Computed values

cubic ordered GaSb0.125P0.875 in F-43m, cubic, (110) surface | r²SCAN | surface energy 0.78 J m-2